formula & space group & functional & size of the spin moment per scandium atom with spin-orbit interaction included [μB] & size of the spin moment per uranium atom with spin-orbit interaction included [μB] & total spin magnetization with SOC [μB per formula unit] \\
\hline
Li₃ScU₂S₆ & C2/m & r²SCAN & 0.17 & 2.32 & 5.77 \\